First-principles data

## CsCl-type cesium fluoride
PBE+SOC results
unit cell volume (2 atoms): 49.92 Å³

## tetragonal InKRb2F6
r²SCAN results
volume of the unit cell: 373.6 Å³
number of atoms in the cell: 20
volume per atom: 18.68 Å³

## Al$_{2}$Ca$_{2}$Se$_{5}$ (Ima2)
r2SCAN+D4 results
unit cell volume (Z = 4): 872.2 Å³

## O$_{7}$STeTh (P2$_{1}$/c)
r²SCAN results
cell volume: 585.2 Å³
number of formula units Z: 4
volume per atom: 14.63 Å³

## Al$_{2}$As$_{3}$Ga (Pmn2$_{1}$)
GGA-PBEsol results
volume of the conventional unit cell: 275.8 Å³
number of formula units Z: 2

## Ir3Ni (P-6m2)
r²SCAN results
cell volume (4 atoms): 53.82 Å³

## CuIrO$_{2}$ (R-3m)
r²SCAN results
cell volume V (hexagonal axes): 126.5 Å³
number of atoms in the cell: 12

## ordered CuTe$_{0.5}$S$_{1.5}$ (Cc)
r²SCAN results
volume of the conventional unit cell: 483.8 Å³
number of atoms in the cell: 24
volume per atom: 20.16 Å³

## GaIn$_{5}$P$_{6}$ (P3m1)
GFN1-xTB (tight binding) results
unit cell volume: 309.5 Å³
number of formula units Z: 1
volume per atom: 25.79 Å³

## CaMgCu3Zn (P-6m2)
r²SCAN results
volume of the conventional unit cell (6 atoms): 100.4 Å³

## Y3AsS (P21/m)
PET-MAD-S 1.6 (machine-learned potential) results
unit cell volume: 251.6 Å³
number of atoms in the cell: 10

## Ag$_{4}$O$_{13}$Ru$_{4}$ (R-3m)
r²SCAN results
unit cell volume (hexagonal axes): 1551 Å³
number of atoms in the cell: 126

## CsTe2O6 (R-3m)
r²SCAN results
unit-cell volume (hexagonal axes): 852.1 Å³
number of formula units Z: 6

## tantalum pentoxide (Cmmm)
PET-MAD-S 1.6+D3(BJ) (machine-learned potential) results
unit cell volume: 192.1 Å³
number of formula units Z: 2

## yttrium lutetium phosphide (Y4LuP5) (I4/m)
GGA-PBEsol results
unit cell volume (20 atoms): 432.8 Å³

## Cd$_{3}$Pu (Pm-3m)
PET-OMat-S (machine-learned potential) results
remark: not the ground state
unit cell volume (4 atoms): 103.7 Å³

## Ni$_{7}$Ru (Fm-3m)
HSE results
unit-cell volume (Z = 4): 367.2 Å³
volume per atom: 11.48 Å³

## Bi$_{2}$GeRh$_{3}$ (Cmc2$_{1}$)
r²SCAN results
unit cell volume (Z = 4): 456.0 Å³

## Hg$_{2}$MgSTe$_{2}$ (Cm)
PET-MAD-S 1.6 (machine-learned potential) results
unit cell volume (Z = 2): 376.7 Å³

## zinc-blende aluminum phosphide (F-43m)
SevenNet-l3i5 (machine-learned potential) results
conventional cell volume (Z = 4): 166.4 Å³

## CdCeCu (P-62m)
GGA-PBEsol results
unit cell volume (9 atoms): 185.1 Å³
volume per atom: 20.57 Å³

## L12 PdCu3 (Pm-3m)
MEAM (force field) results
volume of the unit cell (4 atoms): 48.19 Å³
volume per atom: 12.05 Å³

## BaO$_{5}$RuSr$_{2}$ (Immm)
r²SCAN results
cell volume V (18 atoms): 273.8 Å³

## titanium carbide (P6$_{3}$/mmc)
GFN1-xTB (tight binding) results
unit cell volume: 46.32 Å³
number of atoms in the cell: 4